Calculated properties

compound	symmetry	functional	remark	result
monoclinic Ba$_2$PrTaO$_6$	C2/m	HSE	4f moments left out	total spin moment 0.00 μB per formula unit
hexagonal Co$_2$Pd	P$\bar{6}$2m	GGA-PBEsol	another spin order may be lower	net magnetic moment 3.83 μB per formula unit
BaFe4O7	P63/m	vdW-DF	not the ground state	magnetic moment per formula unit 16.50 μB
tetragonal PbLa$_2$S$_4$	P$\bar{4}$	r²SCAN+rVV10	-	total spin moment 0.00 μB per formula unit
tetragonal CoPd$_3$	I4/mmm	PBEsol+SOC	-	magnetic moment per formula unit 2.89 μB
tetragonal Mn$_3$Fe$_3$Sn$_2$N$_2$	P$\bar{4}$m2	TPSS	doubtful; another spin order may be lower	net magnetic moment 2.19 μB/formula unit
orthorhombic VNiB$_3$	Pmma	r²SCAN	-	total magnetic moment per formula unit 0.00 μB
rhombohedral NiVF$_6$	R$\bar{3}$	r²SCAN+U	-	net magnetic moment 0.00 μB per formula unit
Mg2FeIr5B2	P4/mbm	GGA-PBE	-	total magnetic moment per formula unit 0.00 μB
tetragonal EuFCl	P4/nmm	HSE	-	magnetic moment per formula unit 7.00 μB
orthorhombic Fe$_3$Co$_2$Si$_3$	Cmmm	r²SCAN	another spin order may be lower	net moment per formula unit 6.1 μB
rhombohedral RaBON	R3c	r²SCAN+D4	-	net moment per formula unit 0.00 μB
rhombohedral RbCeTe$_2$	R$\bar{3}$m	GGA-PBE	-	magnetic moment 1.0 μB/formula unit
rhombohedral Rh$_3$TlInSe$_2$	R$\bar{3}$m	r²SCAN	-	total magnetization 0.00 μB per formula unit
hexagonal YbRh$_6$P$_4$	P$\bar{6}$m2	r²SCAN	the magnetic order is undecided	total magnetic moment 0.26 μB/formula unit
cubic cobalt phosphosulfide (CoPS)	P2$_1$3	r²SCAN	-	magnetic moment 0.00 μB/formula unit